formula & theory & result \\
\hline
Pm3̄m NdHg(110) on P4₂/mnm MgF₂(110) & r²SCAN+rVV10 & shortest nearest-neighbor distance across the interface 2.46 Å; interfacial dipole energy -0.39 eV \\
I41/amd MoB(001) on Pbam Bi2Al4O9(010) & r²SCAN+rVV10 & shortest nearest-neighbor distance across the interface 2.40 Å; interfacial dipole energy 1.27 eV \\
Pm3̄m FeCo(110) on Imma SiB₃(110) & r²SCAN+rVV10 & shortest nearest-neighbor distance across the interface 2.00 Å; interfacial dipole energy 0.79 eV \\
Ccce AuSn₄(001) on P2₁/c As₂Se₃(010) & r²SCAN+rVV10 & shortest nearest-neighbor distance across the interface 2.82 Å; interfacial dipole energy -0.251 eV \\
P4₁2₁2 SiO₂(100) on P2₁/m HfS₃(001) & r²SCAN+rVV10 & shortest nearest-neighbor distance across the interface 2.31 Å \\
P6₃/mmc Ti₃Al(0001) on R3̄c AlF₃(101̄1) & r²SCAN+rVV10 & shortest nearest-neighbor distance across the interface 2.04 Å; interfacial dipole energy -1.79 eV \\
Fm3̄m HfC(100) on I4/mmm Bi₂O₂Te(103) & r²SCAN+rVV10 & shortest nearest-neighbor distance across the interface 2.15 Å \\
Fm3̄m Ir(111) on I4/mmm Ba₂ZnN₂(110) & r²SCAN+rVV10 & shortest nearest-neighbor distance across the interface 2.03 Å; interfacial dipole energy 3.44 eV \\
Pm-3n Cr3Si(110) on F-43m ScPtSb(110) & r²SCAN+rVV10 & shortest nearest-neighbor distance across the interface 2.50 Å; interfacial dipole energy 0.86 eV \\
P4₂/mnm FeGa₃(101) on Pnma LaYO₃(001) & r²SCAN+rVV10 & shortest nearest-neighbor distance across the interface 1.88 Å; interfacial dipole energy 2.20 eV \\
I4/mmm ZrAl₃(001) on F4̄3m ZnS(110) & r²SCAN+rVV10 & shortest nearest-neighbor distance across the interface 2.53 Å; interfacial dipole energy -0.344 eV \\
I41md TaAs(101) on Ibam SiSe2(010), fit 2 & r²SCAN+rVV10 & shortest nearest-neighbor distance across the interface 2.64 Å; interfacial dipole energy 0.398 eV \\
Im-3m K(100) on Fm-3m LiCl(100) & r²SCAN+rVV10 & shortest nearest-neighbor distance across the interface 3.38 Å; interfacial dipole energy 0.499 eV \\
Pm3̄m YPt₃(100) on P4mm BaTiO₃(100) & r²SCAN+rVV10 & shortest nearest-neighbor distance across the interface 2.52 Å; interfacial dipole energy -0.504 eV \\
R32 Ni₃Se₂(011̄2) on P6₃22 SrTa₄O₁₁(101̄2) & r²SCAN+rVV10 & shortest nearest-neighbor distance across the interface 1.89 Å; interfacial dipole energy -0.825 eV \\
P42/mnm MoO2(100) on F-43m BAs(110) & r²SCAN+rVV10 & shortest nearest-neighbor distance across the interface 1.39 Å; interfacial dipole energy 1.09 eV \\
P4̄3m Cu₃VSe₄(110) on P2₁/c LaTaO₄(100) & r²SCAN+rVV10 & shortest nearest-neighbor distance across the interface 1.88 Å \\
I4/mcm Ba₃SiO₅(112) on C2/c LiTa₃O₈(110) & r²SCAN+rVV10 & shortest nearest-neighbor distance across the interface 1.90 Å; interfacial dipole energy -1.97 eV \\
P63/mmc La(0001) on Pm-3m CsPbF3(110) & r²SCAN+rVV10 & shortest nearest-neighbor distance across the interface 2.15 Å; interfacial dipole energy 0.193 eV \\
I4̄2d MgGeP₂(001) on F4̄3m ZnSe(100) & r²SCAN+rVV10 & shortest nearest-neighbor distance across the interface 2.31 Å \\
I4/mcm CuAl₂(110) on Fm3̄m K₂Te(111) & r²SCAN+rVV10 & shortest nearest-neighbor distance across the interface 2.87 Å; interfacial dipole energy 2.10 eV \\
Fm3̄m Ir(111) on Fm3̄m CaO(100) & r²SCAN+rVV10 & shortest nearest-neighbor distance across the interface 2.32 Å; interfacial dipole energy 2.93 eV \\
P6̄2m TaN(101̄0) on P4/nmm NaMgAs(001), fit 2 & r²SCAN+rVV10 & shortest nearest-neighbor distance across the interface 2.24 Å \\
Cmcm TiSi₂(021) on P3̄m1 CaI₂(0001) & r²SCAN+rVV10 & shortest nearest-neighbor distance across the interface 3.55 Å; interfacial dipole energy 0.332 eV \\
Fd3̄m Fe₃O₄(100) on P4mm BaTiO₃(100) & r²SCAN+rVV10 & shortest nearest-neighbor distance across the interface 1.92 Å; interfacial dipole energy -0.80 eV \\
I4₁/a CaWO₄(001) on P4̄3m Cu₃NbS₄(110), fit 2 & r²SCAN+rVV10 & shortest nearest-neighbor distance across the interface 1.88 Å \\
P6₃/mmc Ti₂AlC(0001) on Fd3̄m ZnCr₂O₄(111) & r²SCAN+rVV10 & shortest nearest-neighbor distance across the interface 1.91 Å \\
P4/nmm ZrSiSe(001) on I4/mmm Sr₄As₂O(001) & r²SCAN+rVV10 & shortest nearest-neighbor distance across the interface 3.13 Å; interfacial dipole energy 1.46 eV \\
Fm3̄m Cu(111) on P4₂/mnm MgF₂(110) & r²SCAN+rVV10 & shortest nearest-neighbor distance across the interface 2.11 Å; interfacial dipole energy 0.250 eV \\
Fm3̄m Au(100) on Cmcm ZrSi₂(010) & r²SCAN+rVV10 & shortest nearest-neighbor distance across the interface 2.42 Å \\
Pm3̄m MgPd(100) on I4/mmm Sr₃Ti₂O₇(001) & r²SCAN+rVV10 & shortest nearest-neighbor distance across the interface 2.27 Å; interfacial dipole energy 2.35 eV \\
P6/mmm HfB₂(101̄1) on R3̄ MgTiO₃(0001) & r²SCAN+rVV10 & shortest nearest-neighbor distance across the interface 2.25 Å; interfacial dipole energy 1.18 eV \\